Calculated properties

When Sr4Mn3SnO12 (Im-3m, no. 229) is calculated with r²SCAN+U, the total spin moment is 0.00 μB/formula unit.
We ran PBEsol on Fe2Al (I41/amd, no. 141) and found that its net moment per formula unit is 4.19 μB.
We ran r2SCAN on Sc4CoNi4Si (P4/m, no. 83) and found that its net moment is 0.69 μB/formula unit.
When CoNi2Pd (P4/mmm, no. 123) is calculated with PBEsol+SOC, the magnetic moment is 3.27 μB per formula unit.
We ran PBE on YbAgGe (P-62m, no. 189) and found that its net moment is 0.00 μB/formula unit.
We ran r2SCAN on Mn3Rh (Immm, no. 71) and found that its magnetic moment per formula unit is 0.00 μB.
We ran r2SCAN on ZnGe(SO4)3 (R3c) and found that its magnetic moment per formula unit is 0.00 μB.
When Ba3Ni4Si16 (I4/mmm) is calculated with PBE, the magnetic moment is 0.00 μB per formula unit.
We ran PBEsol on Zn3GaFeO6 (R3m) (remark: another spin order may be lower) and found that its net moment is 2.59 μB/formula unit.
We ran PBEsol on Mg2Co2Sn (P4/mbm, no. 127) (remark: other calculations of this phase find no net moment) and found that its net moment per formula unit is 0.92 μB.
We ran r²SCAN+rVV10 on K3NpPu3Te8 (R-3m, no. 166) and found that its net magnetic moment is 12.0 μB per formula unit.
When NbMnFeGa (P-43m, no. 215) is calculated with PBEsol (remark: another spin order may be lower), the magnetic moment is 0.95 μB/formula unit.
We ran HSE06 on CuGaSiTe4 (I-4, no. 82) and found that its total spin moment is 0.00 μB/formula unit.
We ran r2SCAN on YFeC (P42/mmc, no. 131) and found that its magnetic moment is 0.00 μB per formula unit.
We ran r2SCAN on Sn5Ge4 (P-3m1, no. 164) and found that its magnetic moment is 0.00 μB/formula unit.
When PbRuSe4 (Cmmm, no. 65) is calculated with AM05, the total magnetic moment is 0.00 μB per formula unit.